Calculated properties

[r2SCAN+U] BiNiCrO5 (P-1): field gradient Vzz (Bi) = -68.5 ×10²¹ V/m², field gradient's asymmetry (Bi) = 0.33, quadrupole coupling size (Bi) = 699 MHz, highest NQR line (Bi) = 115 MHz, field gradient Vzz (Ni) = 1.48 ×10²¹ V/m², field gradient's asymmetry (Ni) = 0.27
[DFT-r2SCAN] Ti2Pd8As (Immm): colour CIELAB (L*) = 81, colour CIELAB (a*) = -2, colour CIELAB (b*) = 1, colour CIELAB (C*) = 2
[r2SCAN+rVV10] CdBe3S4 (R3m), at 0.5 GPa: volume = 16.6 Å³/atom
[r2SCAN+rVV10, against HSE06's band edges] MgIn2SnAs4 (I-42m), Fe(Sn): defect's acceptor level, above the valence-band top = 0.20 eV, defect's deepest level, from the nearer band edge = 0.20 eV, peak of the defect's emission = 0.60 eV, defect's classical barrier to capture = 0.76 eV